Calculated properties

| Formula | Space group | Theory | Result |
|---|---|---|---|
| Li3MnF5 | P-1 | r2SCAN+U | electron effective mass me* at 13° to [101] 0.75 mₑ; effective mass of electrons at an angle of 12° to the crystallographic b axis 0.78 mₑ; effective mass of electrons at an angle of 23° to the crystallographic a axis 0.87 mₑ |
| Co3IrSb12 | #148 | r2SCAN | electron mass m* in the basal (ab) plane 0.26 mₑ; electron effective mass along the c axis 0.13 mₑ |
| C17H12ClNO | #2 | r2SCAN+rVV10 | effective mass of electrons at an angle of 14° to the crystallographic b axis 6.1 mₑ; conduction-band effective mass 17° off the bc-plane normal 12 mₑ; effective mass mn* for electrons 11° away from the c axis 28 mₑ |
| C15H15FN2OS | #9 | r2SCAN+rVV10 | effective mass mn* for electrons 7° away from the c axis 2.7 mₑ; conduction-band effective mass 7° off the bc-plane normal 39 mₑ |
| Ca3Fe3SbSi2O14 | #150 | r2SCAN+U | electron effective mass along the c axis 2.1 mₑ |
| Cs2KMg2Br7 | #139 | r2SCAN+rVV10 | electron mass m* in the basal (ab) plane 0.34 mₑ; electron effective mass along the c axis 1.0 mₑ |
| ZnTeI | #12 | r2SCAN+rVV10 | electron effective mass me* at 8° to [101] 0.20 mₑ; electron effective mass me* at 21° to [10−1] 0.83 mₑ; electron mass parallel to the b-axis 0.84 mₑ |
| FeCr2TiO6 | #1 | r2SCAN+U | electron effective mass me* at 12° to [01−1] 3.8 mₑ; electron effective mass me* at 5° to [011] 5.6 mₑ; conduction-band effective mass 8° off the bc-plane normal 10 mₑ |
| Y2AgF7 | R-3m | r2SCAN | electron mass m* in the basal (ab) plane 0.67 mₑ; electron effective mass along the c axis 2.2 mₑ |
| K2PbSeS | #11 | r2SCAN+rVV10 | electron mass parallel to the b-axis 0.20 mₑ; electron effective mass me* at 10° to [101] 1.6 mₑ; electron effective mass me* at 7° to [10−1] 5.8 mₑ |
| LaCuSeS | #14 | r2SCAN | electron effective mass at 19° from the normal to the ab plane 0.30 mₑ; electron mass parallel to the b-axis 0.43 mₑ; effective mass of electrons at an angle of 19° to the crystallographic a axis 1.7 mₑ |
| W3MoSe2S6 | #156 | r2SCAN+rVV10 | electron mass m* in the basal (ab) plane 0.45 mₑ |